According to r²SCAN, tetragonal YMnRhSi2 (space group I-4m2) has a highest spin moment in any atom-centred sphere of 3.29 μB.